Simulation summary

r2SCAN predicts that intermetallic Zn2GaAl9 in P4/mmm (remark: metallic, and in good metals electrons carry most of the heat) has a bulk-to-shear modulus ratio of 2.48, a longitudinal elastic wave velocity (vl) of 5.89 km/s, a transverse elastic wave velocity vt of 3.02 km/s, a Debye-averaged speed of sound of 3.38 km/s, a T_Debye of 401 K and a glass limit of κ_lat of 1.1 W m-1 K-1.